First-principles data

Compound, Symmetry, Case, Functional, Remark, Result
Cs2HfS3, Cmcm, -, r2SCAN+rVV10, -, formation energy -1.8 eV/atom
MgCo4Zn8, "I4/mmm, no. 139", -, r2SCAN, -, plasma frequency 4.97 eV; rms Fermi velocity 6.59 ×10⁵ m/s; resistivity times mean free path 14.9 ×10⁻¹⁶ Ω m²; lowest plasma frequency 3.90 eV; highest plasma frequency 5.43 eV; resistivity times mean free path along best axis 12.6 ×10⁻¹⁶ Ω m²
LaRu4P4, P4/mmm, -, r2SCAN, -, bulk modulus 137 GPa
Hf5In, "P4/mmm, no. 123", "(110) slab, film thickness 4.4 Å", PBEsol, -, density of states within about 0.2 eV of the Fermi level 1.012 states/eV per atom
ZrMo2O8, Pmn21, Zr 3d5/2 core level, HSE06, -, binding energy from the valence band top 177.91 eV
BiPdSbO6, P312, electrons, r2SCAN+SOC, "The undoped crystal's own electrons and holes change the coefficient by 10 μV/K or more up to 10¹⁸ per cm³ at 900 K, and the second set's often at heavier doping and lower temperature too. Those values hang on the gap, and on giving electrons and holes the same relaxation time. r2SCAN usually makes a gap too narrow. HSE06 gives these bands a gap of 1.62 eV", Seebeck coefficient at 600 K (doping 1e+18 per cm³) -511 μV/K; Seebeck coefficient at 600 K (doping 1e+19 per cm³) -316 μV/K; Seebeck coefficient at 600 K (doping 1e+20 per cm³) -143 μV/K; Seebeck coefficient at 600 K (doping 1e+21 per cm³) -70 μV/K
CrFe2Pd8, "C2/m, no. 12", -, r2SCAN, -, resistivity times mean free path along worst axis 21.4 ×10⁻¹⁶ Ω m²; spin polarisation of current 47 %
BaPdTe, "I4_1md, no. 109", -, r2SCAN+SOC, "The undoped crystal's own electrons and holes change the coefficient by 10 μV/K or more up to 10¹⁸ per cm³ at 600 K and up to 10¹⁹ at 900 K, and the second set's often at heavier doping and lower temperature too. Those values hang on the gap, and on giving electrons and holes the same relaxation time. r2SCAN usually makes a gap too narrow. HSE06 gives these bands a gap of 1.08 eV", undoped conductivity over relaxation time (600 K) 0.029 ×10¹⁸ per Ω m s; undoped conductivity over relaxation time (900 K) 0.45 ×10¹⁸ per Ω m s
RbInMo2O8, "Pnma, no. 62", -, r2SCAN, -, electron density of states mass 10 m_e; effective density of conduction states at 300 K 7.9e+20 per cm³; distance to the next conduction band 0.00 eV; hole mass 7.7 m_e; hole density of states mass 11 m_e; effective density of valence states at 300 K 9.4e+20 per cm³
RhCu6Au2, "P6/mmm, no. 191", -, r2SCAN, -, plasma frequency 5.09 eV; rms Fermi velocity 5.66 ×10⁵ m/s; resistivity times mean free path 11.8 ×10⁻¹⁶ Ω m²; lowest plasma frequency 4.54 eV; highest plasma frequency 6.04 eV; resistivity times mean free path along best axis 7.40 ×10⁻¹⁶ Ω m²
MgTaF6, "P-1, no. 2", -, HSE06, -, calculated band gap 2.3 eV
melilite-type K2CoV2O7, -, -, r2SCAN+U, -, effective density of valence states at 300 K 7.5e+20 per cm³; distance to the next valence band of its spin 0.00 eV; distance to the valence top of the other spin 0.32 eV
"interface of NaTaO3 with Ag0.5Na0.5NbO3, pseudomorphic on SrTiO3(001)", -, -, a dielectric-dependent hybrid+SOC, this method failed a lab check: barrier for electrons, electron barrier from the first layer into the second -0.937 eV
Ra2Zn2Sb2O, "P6_3/mmc, no. 194", -, r2SCAN+rVV10, -, energy above hull 0.0 meV/atom; cohesive energy 3.42 eV/atom; density 7.24 g/cm³; formation energy with spin-orbit coupling -1.253 eV/atom
InAs, -, "aluminum at an interstitial site, under the most favorable growth conditions for the defect", r2SCAN+rVV10 with HSE06 band edges, further charges may be stable, formation energy with Fermi level at valence band top (charge +3) 1.01 eV; formation energy with Fermi level at valence band top (charge +2) 1.40 eV
2H-WSe2, "P6_3/mmc, no. 194", nitrogen at an interstitial site, HSE06, -, zero phonon line (electron capture at charge 0) 0.77 eV; relaxation energy (electron capture at charge 0) 0.10 eV; mean phonon energy (electron capture at charge 0) 33 meV; classical barrier to nonradiative capture (electron capture at charge 0) 1.21 eV; emission peak if radiative (electron capture at charge 0) 0.68 eV; emission width at 300 K (electron capture at charge 0) 0.18 eV
Cs3KTe4, Immm, -, r2SCAN+rVV10, -, electron density of states mass 1.6 m_e; effective density of conduction states at 300 K 5e+19 per cm³; distance to the next conduction band 0.23 eV; hole mass 2.2 m_e; hole density of states mass 2.4 m_e; effective density of valence states at 300 K 9.1e+19 per cm³
Sr3Sc2O6, "I4/mmm, no. 139", hole transport, r2SCAN+SOC, -, Seebeck coefficient at 900 K (doping 1e+18 per cm³) 701 μV/K; Seebeck coefficient at 900 K (doping 1e+19 per cm³) 503 μV/K; Seebeck coefficient at 900 K (doping 1e+20 per cm³) 308 μV/K; Seebeck coefficient at 900 K (doping 1e+21 per cm³) 142 μV/K
Ce4O3Cl4, "Pmm2, no. 25", -, r2SCAN+U, -, calculated band gap 0.3 eV
ScTi3N4, "Cmmm, no. 65", -, r2SCAN+DMFT at 600 K with no U on the anions, -, "weight of the conductivity under 0.5 eV by DMFT, as a share of the bands' 93 %; daylight transmittance of a metal's 10 nm film by DMFT 76 %; solar absorptance of a flat surface by DMFT 34.3 %; absorption coefficient at 5000 nm by DMFT 62.1 per μm; reflectance at 5000 nm by DMFT 96 %; paramagnet's gap in DMFT's optics 0.0 eV"
NaMgCo2F8, "Cmmm, no. 65", -, r2SCAN+U, -, energy above hull 30 meV/atom; density 3.77 g/cm³
ScHg2Sn, I4/mmm, (116) surface, r2SCAN+rVV10, -, surface energy 0.8 J/m2
Mg2ZnTeSe2, Imm2, -, HSE06, -, calculated least direct gap 2.89 eV; calculated band gap with spin-orbit coupling 2.74 eV
Pd2Si(0001) (P-62m) on top of 6H SiC(0001)B, -, -, r2SCAN+rVV10, this method failed a lab check: work of separation, work of separation 3.71 J/m²